With r2SCAN+D3(BJ), we obtain for GeTiO4 (Cc) (remark: without LO-TO splitting) a top zone-centre optical mode of 1023 cm^-1.
With HSE06, we obtain for Fe11O12 (P-1, no. 2) a theoretical band-gap energy of 1.83 eV.